## Au$_{3}$Sr$_{4}$Sb (space group I4/mmm, #139), +2% biaxial strain in the (001) plane
HSE12s+SOC results
density of states N(E) averaged over approximately E$_{F}$ ± 0.2 eV: 0.434 states/eV per atom
elastic strain energy: 6.213 meV atom⁻¹
mean in-plane stress σ$_{∥}$ (positive = tensile): 1.540 GPa